First-principles data

r2SCAN+rVV10 gives NaLiI2 (Pmc2_1, orthorhombic) a formation energy per atom of -1.36 eV atom⁻¹.
r²SCAN gives YCoB2 (Pnma, orthorhombic) a formation energy per atom of -0.49 eV atom⁻¹.
PBE+D3(BJ) predicts that In3Sb3SeS8 (Cm, monoclinic) has a formation energy per atom of -0.49 eV atom⁻¹.
r2SCAN+D4 gives PoTe2O6 (P21/c) a formation energy per atom of -1.05 eV atom⁻¹.
PET-OMat-S (machine-learned potential) predicts that Cd2ZnGe (F-43m, cubic) has a formation energy per atom of 0.17 eV atom⁻¹.
r²SCAN predicts that PbCdS2 (R-3m) has a formation energy per atom of -0.69 eV atom⁻¹.
PBEsol predicts that ZrPtS2Te2 (Cm, monoclinic) has a formation energy per atom of -0.75 eV atom⁻¹.
rSCAN gives KCuP (P63/mmc) (remark: doubtful: it includes the strain energy of another functional's geometry) a formation energy per atom of -0.30 eV atom⁻¹.
r²SCAN predicts that AcCdInO4 (P4_122, tetragonal) has a formation energy per atom of -2.17 eV atom⁻¹.
PBE gives tantalum borate (I4_1/a, tetragonal) a formation energy per atom of -2.46 eV atom⁻¹.
PBE gives lithium nickel vanadate (Imma, orthorhombic) a formation energy per atom of -1.90 eV atom⁻¹.
r²SCAN gives KPb4LaF12 (C2/m) a formation energy per atom of -3.04 eV atom⁻¹.
r2SCAN+rVV10 predicts that BaMgGe (P4/nmm, tetragonal) has a formation energy per atom of -0.66 eV atom⁻¹.
optB86b-vdW predicts that Na2CuP (Cmcm, orthorhombic) has a formation energy per atom of -0.39 eV atom⁻¹.
r2SCAN+rVV10 predicts that CsRb3NaI3 (Pm-3m, cubic) has a formation energy per atom of -1.20 eV atom⁻¹.
PBEsol gives Hf2Au (I4/mmm, tetragonal) a formation energy per atom of -0.46 eV atom⁻¹.
r2SCAN+rVV10 gives HgZn2 (P6/mmm, hexagonal) a formation energy per atom of 0.18 eV atom⁻¹.
PBE predicts that CrB-type YGe has a formation energy per atom of -0.91 eV atom⁻¹.
r²SCAN gives NaPtGa (Pnma, orthorhombic) a formation energy per atom of -0.57 eV atom⁻¹.
PET-MAD-S 1.6 (machine-learned potential) gives Sn4SiGe5 (R3m, rhombohedral) a formation energy per atom of 0.10 eV atom⁻¹.
r²SCAN gives V2Mo3Zn8Al7 (I4/mmm, tetragonal) a formation energy per atom of -0.21 eV atom⁻¹.
r2SCAN+rVV10 gives KAc2CuSe4 (I-42d, tetragonal) a formation energy per atom of -1.80 eV atom⁻¹.
r2SCAN+rVV10 gives Tl2SrHfS4 (C2/c, monoclinic) a formation energy per atom of -1.50 eV atom⁻¹.
r²SCAN gives Mg2PtSe4 (Imma, orthorhombic) (no spin) a formation energy per atom of -0.89 eV atom⁻¹.
r2SCAN+rVV10 gives radium telluride (P6_3/mmc, hexagonal) a formation energy per atom of -1.80 eV atom⁻¹.
r²SCAN gives LuAg2 (P6_222, hexagonal) a formation energy per atom of -0.21 eV atom⁻¹.
PBEsol predicts that NbTaRuC (P-6m2, hexagonal) has a formation energy per atom of -0.41 eV atom⁻¹.
r²SCAN predicts that rutile niobium dioxide has a formation energy per atom of -2.74 eV atom⁻¹. In experiments on it, the formation enthalpy is -797 kJ/mol (rutile type).
r²SCAN predicts that Ba2BN2H3 (P3m1, trigonal) has a formation energy per atom of -0.69 eV atom⁻¹.
LDA predicts that AgAl3 (P4/mmm, tetragonal) has a formation energy per atom of -0.04 eV atom⁻¹.
r2SCAN+rVV10 predicts that TiCuBe2 (P4/mmm, tetragonal) has a formation energy per atom of -0.11 eV atom⁻¹.
r²SCAN predicts that ZrIrAl (P-62m, hexagonal) has a formation energy per atom of -1.00 eV atom⁻¹.